[r2SCAN+rVV10] amorphous Zn65In35 oxide (remark: a learned potential made the glass): density = 6.18 g/cm³
[r2SCAN+U and HSE06] Mn1 O4 Ta1 (No. 2): electronic permittivity = 5.10, ionic permittivity = 15.8, refractive index = 2.26, birefringence = 0.321, reflectance below the gap = 0.149, electronic polarisability = 9.14 Å³ per formula unit
[r2SCAN+rVV10] AuNb4P2S20 (C2/c): mean Bader basin volume (Au) = 28.8 Å³, mean Bader basin volume (Nb) = 12.0 Å³, mean Bader basin volume (P) = 9.6 Å³, mean Bader basin volume (S) = 25.4 Å³
[r²SCAN] Pd2 Pt1 Sr1 (No. 166): states at Fermi level with spin-orbit coupling = 0.74 per eV per atom